Within r2SCAN, CaPdF6 (Fm-3m, no. 225) (at the lattice parameters of SrPdF6) is found to have a lowest zone-centre optic mode frequency (negative when imaginary) of 66.91 cm^-1, an average high-frequency dielectric constant of 2.157, a mean long-wavelength refractive index of 1.469 and an optical anisotropy Δn (ne − no) of 0.000.

Within r²SCAN+rVV10 with HSE06 band edges, Cr on Cd's site in HgCd3S4 (P-43m) (in the growth that favours it most) is found to have a defect formation energy of the +3 charge state for EF at the valence band edge of 0.56 eV, a defect formation energy of the +2 charge state for EF at the valence band edge of 0.06 eV, a defect formation energy of the +1 charge state for EF at the valence band edge of 0.46 eV, a defect formation energy of the 0 charge state for EF at the valence band edge of 1.51 eV and a defect formation energy of the -1 charge state for EF at the valence band edge of 3.67 eV.

Within r²SCAN+rVV10 with HSE06 band edges, the hexagonal Al5C3N(0001)/cubic GeTe(100) heterointerface is found to have a VBO (Al5C3N relative to GeTe) of -1.14 eV and a CBO (Al5C3N relative to GeTe) of 0.877 eV.

Zr2PdSb3 (P-4m2, no. 115) (biaxial ε∥ = +3%, (001) plane) was studied in r2SCAN (remark: without LO-TO splitting), where its highest-frequency Γ mode without LO–TO splitting equals 179 cm^-1.

Within r²SCAN+rVV10, CaLa2Te3 (P-3m1, no. 164) is found to have a plasma frequency of 2.95 eV, an rms Fermi velocity ⟨v_F²⟩^(1/2) of 4.84 ×10⁵ m/s, a ρ·λ of 29.3 ×10⁻¹⁶ Ω m², a lowest free-carrier plasma energy of 1.49 eV, a maximum Drude plasma frequency of 3.45 eV and a figure of merit ρλ along the optimal transport axis of 21.8 ×10⁻¹⁶ Ω m².

Within HSE06, N on the O site complexed with Zn on the Ga site in beta-Ga2O3 (C2/m, no. 12) (remark: N_O–Zn_Ga(+1) is lower with its parts further apart; N_O–Zn_Ga(+1) has rearranged away from the named sites; the host may rearrange around N_O–Zn_Ga(+1)) is found to have a (2+/+) defect level above the top of the valence band of 1.44 eV, a (2+/+) defect level below the bottom of the conduction band of 2.75 eV, a (+/0) defect level above the top of the valence band of 1.74 eV and a (+/0) defect level below the bottom of the conduction band of 2.44 eV.

cubic LiGa(111) on top of hexagonal Y5Ge3(0001) was studied in r²SCAN+rVV10, where its work of separation per unit area equals 1.73 J m-2, its minimum atom–atom distance between film and substrate equals 2.68 Å and its work function difference (LiGa minus Y5Ge3) equals 0.52 eV.

Within r²SCAN+rVV10 with HSE06 band edges, Fm-3m CsH(110) on Pca21 Bi2MoO6(100) is found to have a VBO (CsH relative to Bi2MoO6) of 1.66 eV and a CBO (CsH relative to Bi2MoO6) of 1.84 eV.